Computed values

AgGaAl4S8 (space group P-42m) | r²SCAN | static dielectric constant: 7.5